DFT results

Within r2SCAN+rVV10, HgCdTe2 in Pbcn, No. 60 is found to have a minimum mercury–tellurium bond distance d_min of 2.66 Å and a minimum cadmium–tellurium bond distance d_min of 2.86 Å.
Pd3PtGe2 in Ibam, No. 72 was studied in r²SCAN, where its minimum palladium–germanium bond distance d_min equals 2.40 Å and its minimum platinum–germanium bond distance d_min equals 2.52 Å.
CsMnCl3·2H2O in Pcca, No. 54 was studied in r2SCAN+U, where its minimum oxygen–hydrogen bond distance d_min equals 0.98 Å, its minimum hydrogen–chlorine bond distance d_min equals 2.19 Å, its minimum manganese–oxygen bond distance d_min equals 2.20 Å, its minimum manganese–chlorine bond distance d_min equals 2.55 Å and its minimum cesium–chlorine bond distance d_min equals 3.52 Å.
Within r²SCAN, CoAl3 in Cmcm is found to have a minimum cobalt–aluminum bond distance d_min of 2.42 Å.
Ag2As3 in C2/m, No. 12 was studied in r²SCAN, where its shortest As–As distance equals 2.41 Å and its minimum silver–arsenic bond distance d_min equals 2.48 Å.
Within r²SCAN, MnPtGe in Pnma is found to have a minimum platinum–germanium bond distance d_min of 2.47 Å and a minimum manganese–platinum bond distance d_min of 2.76 Å.
Within r²SCAN, Na6NpO6 in R-3, No. 148 is found to have a minimum neptunium–oxygen bond distance d_min of 2.09 Å and a minimum sodium–oxygen bond distance d_min of 2.29 Å.
Ti3Bi2 in R-3m, No. 166 was studied in r²SCAN, where its shortest Ti–Ti distance equals 2.82 Å and its minimum titanium–bismuth bond distance d_min equals 2.92 Å.
Within r²SCAN, Li2CeCoH8 in P-3m1, No. 164 is found to have a minimum cobalt–hydrogen bond distance d_min of 1.52 Å, a minimum lithium–hydrogen bond distance d_min of 2.02 Å and a minimum cerium–hydrogen bond distance d_min of 2.46 Å.
Within r²SCAN, LaTa2Ge2 in I4/mmm is found to have a shortest Ge–Ge distance of 2.64 Å, a minimum tantalum–germanium bond distance d_min of 2.69 Å and a minimum lanthanum–germanium bond distance d_min of 3.20 Å.
Within r²SCAN, IrPdSn4 in P4/mmm, No. 123 is found to have a minimum iridium–tin bond distance d_min of 2.76 Å and a minimum palladium–tin bond distance d_min of 2.79 Å.
Within r²SCAN, Cu8In3Sn in R3m, No. 160 is found to have a shortest Cu–Cu distance of 2.50 Å, a minimum copper–indium bond distance d_min of 2.89 Å and a minimum copper–tin bond distance d_min of 2.93 Å.
Within r²SCAN, BaRh3Cu2 in P6/mmm is found to have a minimum rhodium–copper bond distance d_min of 2.57 Å and a minimum barium–copper bond distance d_min of 3.13 Å.
BaMgSi in P4/nmm, No. 129 was studied in r²SCAN, where its minimum magnesium–silicon bond distance d_min equals 2.82 Å and its minimum barium–silicon bond distance d_min equals 3.46 Å.
Within r²SCAN, Ti2MnPt3 in P4/mmm, No. 123 is found to have a minimum manganese–platinum bond distance d_min of 2.74 Å and a minimum titanium–platinum bond distance d_min of 2.75 Å.
Within r²SCAN, Ba2V2TeO10 in Pbca, No. 61 is found to have a minimum vanadium–oxygen bond distance d_min of 1.65 Å, a minimum tellurium–oxygen bond distance d_min of 1.89 Å and a minimum barium–oxygen bond distance d_min of 2.71 Å.
Within r²SCAN, Y6NiSe5 in C2/m, No. 12 is found to have a minimum yttrium–nickel bond distance d_min of 2.67 Å and a minimum yttrium–selenium bond distance d_min of 2.89 Å.
Within r²SCAN, ScMg3 in P4/mmm, No. 123 is found to have a shortest Mg–Mg distance of 3.10 Å and a minimum scandium–magnesium bond distance d_min of 3.10 Å.
Within r2SCAN+rVV10, RbAgNdCl5 in C2/c, No. 15 is found to have a minimum silver–chlorine bond distance d_min of 2.57 Å, a minimum neodymium–chlorine bond distance d_min of 2.72 Å and a minimum rubidium–chlorine bond distance d_min of 3.20 Å.
Within r²SCAN, TiWB in Fmmm, No. 69 is found to have a shortest B–B distance of 2.33 Å, a minimum tungsten–boron bond distance d_min of 2.37 Å and a minimum titanium–boron bond distance d_min of 2.41 Å.
Sr4Zn3Sb8 in I-42m, No. 121 was studied in r2SCAN+rVV10, where its minimum zinc–antimony bond distance d_min equals 2.69 Å, its shortest Sb–Sb distance equals 3.08 Å and its minimum strontium–antimony bond distance d_min equals 3.34 Å.
Sc3In in Pmmn, No. 59 was studied in r²SCAN, where its shortest Sc–Sc distance equals 3.11 Å and its minimum scandium–indium bond distance d_min equals 3.12 Å.
NaSrCoH6 in F-43m, No. 216 was studied in r²SCAN, where its minimum cobalt–hydrogen bond distance d_min equals 1.54 Å, its minimum sodium–hydrogen bond distance d_min equals 2.57 Å and its minimum strontium–hydrogen bond distance d_min equals 2.57 Å.
Within r²SCAN, LiTlPdF6 in P4_2nm, No. 102 is found to have a minimum lithium–fluorine bond distance d_min of 2.05 Å, a minimum palladium–fluorine bond distance d_min of 2.16 Å and a minimum thallium–fluorine bond distance d_min of 2.17 Å.
Na2BaSi2O6 in P2_1, No. 4 was studied in r²SCAN, where its minimum silicon–oxygen bond distance d_min equals 1.60 Å, its minimum sodium–oxygen bond distance d_min equals 2.27 Å and its minimum barium–oxygen bond distance d_min equals 2.68 Å.
Within r2SCAN+U, Mn2InGaO6 in R3, No. 146 is found to have a minimum manganese–oxygen bond distance d_min of 1.92 Å, a minimum gallium–oxygen bond distance d_min of 1.95 Å and a minimum indium–oxygen bond distance d_min of 2.10 Å.
Dy2S2ICl in Pmm2, No. 25 was studied in r2SCAN+rVV10, where its minimum dysprosium–chlorine bond distance d_min equals 2.66 Å, its minimum dysprosium–sulfur bond distance d_min equals 2.70 Å and its minimum dysprosium–iodine bond distance d_min equals 3.02 Å.
Within r2SCAN+rVV10, Ba2ZnCl6 in P2_1/c, No. 14 is found to have a minimum zinc–chlorine bond distance d_min of 2.40 Å and a minimum barium–chlorine bond distance d_min of 3.09 Å.
Cu4Au in I4/m, No. 87 was studied in r²SCAN, where its shortest Cu–Cu distance equals 2.54 Å and its minimum copper–gold bond distance d_min equals 2.64 Å.
Mg6SiO8 in Fm-3m, No. 225 was studied in r²SCAN, where its minimum silicon–oxygen bond distance d_min equals 1.82 Å and its minimum magnesium–oxygen bond distance d_min equals 2.08 Å.
CsMgMoCl6 in P312, No. 149 was studied in r2SCAN+U+rVV10, where its minimum molybdenum–chlorine bond distance d_min equals 2.47 Å, its minimum magnesium–chlorine bond distance d_min equals 2.50 Å and its minimum cesium–chlorine bond distance d_min equals 3.42 Å.
Ba2VO3F in Pmmn was studied in r2SCAN+U, where its minimum vanadium–oxygen bond distance d_min equals 1.88 Å, its minimum vanadium–fluorine bond distance d_min equals 2.51 Å and its minimum barium–oxygen bond distance d_min equals 2.64 Å.